First-principles data

1. Ir$_{3}$S$_{8}$ (space group R$\bar{3}$): DFT-r2SCAN average self-force constant of Ir 323 N/m, average self-force constant of S 207 N/m
2. FeTa$_{3}$S$_{6}$ (space group P6$_{3}$22): DFT-r2SCAN average self-force constant of Fe 83 N/m, average self-force constant of Ta 300 N/m, average self-force constant of S 192 N/m
3. Li$_{7}$VN$_{4}$ (space group P4$_{2}$/nmc): DFT-r2SCAN average self-force constant of Li 88 N/m, average self-force constant of V 649 N/m, average self-force constant of N 227 N/m
4. Sn3As4 (space group P-43m): r²SCAN+rVV10 average self-force constant of Sn 155 N/m, average self-force constant of As 124 N/m
5. KGe$_{3}$As$_{3}$ (space group Pnma): r²SCAN+rVV10 average self-force constant of K 25 N/m, average self-force constant of Ge 156 N/m, average self-force constant of As 142 N/m
6. β-Nb2C (space group P-31m): DFT-r2SCAN average self-force constant of Nb 252 N/m, average self-force constant of C 255 N/m
7. monoclinic K3Ca2UTe6 (space group C2/m): r²SCAN+rVV10 average self-force constant of K 31 N/m, average self-force constant of Ca 64 N/m, average self-force constant of U 173 N/m, average self-force constant of Te 70 N/m
8. graphite (C) (space group P6$_{3}$/mmc): r²SCAN+rVV10 average self-force constant of C 772 N/m